Computed values

Cu2LaS2Te2Y [#7]; vdW-DF3-opt1; volume of the unit cell (16 atoms): 352.5 Å³